Compound, Space group, Theory, Volume-normalized absorption cross section of a small nanosphere in water (400–700 nm) [μm²/μm³], Volume-normalized absorption cross section of a small nanosphere in water (700–1350 nm) [μm²/μm³]
La2Pt4GaP3, P-4m2, r²SCAN, 15, 8.8
TaV5Mo6, Immm, r²SCAN, 10, 4.1
YTiGe4, Amm2, r²SCAN, 12, 4.5
YAu8Al2, C2/m, r²SCAN, 17, 3.8